Simulation summary

Within r2SCAN+U, lanthanum nickel hafnium oxide (La2NiHfO6) (P2_1/c) (temperature: 300) (remark: without scattering by spins) is found to have a lattice thermal conductivity along the most conductive direction at 300 K (BTE, r2SCAN+U) of 4.23 W m-1 K-1, an average κL at 300 K without isotope scattering (r2SCAN+U, phonon BTE) of 3.81 W m-1 K-1, a lattice thermal conductivity along the a axis at 300 K from the Boltzmann transport equation with r2SCAN+U of 4.18 W m-1 K-1, a κ_lat,b (300 K, BTE, r²SCAN+U) of 3.24 W m-1 K-1 and a κL along c at 300 K (r2SCAN+U, phonon BTE) of 3.99 W m-1 K-1. RuPSe (P2_1/c) was studied in r²SCAN, where its mean Bader atomic volume of ruthenium equals 14.8 Å^3, its mean Bader atomic volume of phosphorus equals 16.0 Å^3 and its mean Bader atomic volume of selenium equals 18.5 Å^3. Within r2SCAN+rVV10, KMnPaSe4 (P21/m) is found to have a mean Bader atomic volume of potassium of 22.2 Å^3, a mean Bader atomic volume of manganese of 13.4 Å^3, a mean Bader atomic volume of protactinium of 20.5 Å^3 and a mean Bader atomic volume of selenium of 34.2 Å^3. BaCaRhIn2 (P4/mmm) was studied in r²SCAN, where its unscreened free-electron (Drude) plasma energy equals 2.79 eV, its ħω of the lowest plasmon equals 10.58 eV, its αs (opaque sample) equals 53 %, its daylight transmittance of a 10 nm film equals 28 %, its hyperbolic window width equals 0.00 eV and its average interband dielectric loss factor ε″ over the 800–2500 nm band equals 16. Within r2SCAN+rVV10, Zr5P2Se4 (R-3m) is found to have an absorptive part of the interband relative permittivity at 0.5 eV of 43, an absorptive part of the interband relative permittivity at 0.75 eV of 29, an absorptive part of the interband relative permittivity at 1 eV of 22, an absorptive part of the interband relative permittivity at 1.25 eV of 26, an absorptive part of the interband relative permittivity at 1.5 eV of 28 and an absorptive part of the interband relative permittivity at 2 eV of 20. ScHf2Fe4Ge4 (Immm) was studied in r²SCAN, where its minimum iron–germanium bond distance d_min equals 2.40 Å, its minimum hafnium–germanium bond distance d_min equals 2.79 Å and its minimum scandium–germanium bond distance d_min equals 2.83 Å. A gallium antisite on the strontium site in SrGa2Si2O8 (C2/c) was studied in r2SCAN with HSE06 band edges, where its ε(1-/1+) − Ev equals 3.27 eV and its Ec − ε(1-/1+) equals 2.60 eV. Within r²SCAN, the (210) surface plane of Fe-Co compound Fe5Co (P4/mmm) is found to have a specific surface energy of 2.72 J m⁻².